Ag10Ge17S73 glass was studied in r2SCAN+rVV10 (remark: a learned potential made the glass), where its phonon entropy at 300 K equals 3.96 k_B per atom and its zero-point energy equals 40.2 meV/atom.

B20Co73Zr7 glass was studied in r²SCAN (remark: a learned potential made the glass), where its phonon entropy at 300 K equals 3.13 k_B per atom and its zero-point energy equals 47.7 meV/atom.

Within r2SCAN+rVV10, As15Ge26Se59 glass (remark: a learned potential made the glass) is found to have a phonon entropy at 300 K of 4.80 k_B per atom and a zero-point energy of 28.2 meV/atom.

Al0.56Si0.3La0.14O1.65 glass was studied in r2SCAN+rVV10 (remark: a learned potential made the glass), where its phonon entropy at 300 K equals 1.83 k_B per atom and its zero-point energy equals 90.4 meV/atom.

Ti0.92Hf0.08O2 glass was studied in r2SCAN+rVV10 (remark: a learned potential made the glass), where its phonon entropy at 300 K equals 2.07 k_B per atom and its zero-point energy equals 74.4 meV/atom.

Within r²SCAN, Fe23Mo77 glass (remark: a learned potential made the glass; some cells are partly ordered) is found to have a phonon entropy at 300 K of 3.99 k_B per atom and a zero-point energy of 31.2 meV/atom.

Within r2SCAN+rVV10, amorphous Si63Al28B9 oxynitride with 37% N (remark: a learned potential made the glass) is found to have a phonon entropy at 300 K of 1.46 k_B per atom and a zero-point energy of 106 meV/atom.

Zr0.85Ta0.09La0.06O2.015 glass was studied in r2SCAN+rVV10 (remark: a learned potential made the glass), where its phonon entropy at 300 K equals 2.32 k_B per atom and its zero-point energy equals 67.7 meV/atom.